Computed values

Boltzmann equation in the hybrid HSE06, with Zn's mass set to 24.3 gives Mg3ZnTe4 (I-42m) (temperature: 300, grain: 20, mass of: Zn, mass: 24.3) a ⟨κl⟩ (300 K, BTE, HSE06, one element assigned a different mass) of 14.25 W/(m K), a lattice thermal conductivity along the most conductive direction at room temperature from the Boltzmann transport equation (HSE06, atomic mass of one element changed) of 14.46 W/(m K), a smallest principal value of the HSE06 BTE lattice thermal conductivity tensor at room temperature with the mass of one element artificially altered of 13.84 W/(m K), a phonon thermal conductivity anisotropy (highest/lowest direction) at room temperature from the Boltzmann equation in HSE06, with mass substitution on one element of 1.04, a HSE06-BTE mean phonon thermal conductivity κph at room temperature with no isotope disorder and the mass of one element substituted of 14.87 W/(m K) and an average fractional linewidth Γ/ω at room temperature from the HSE06 phonon BTE with a fictitious mass for one atomic species of 0.90 %.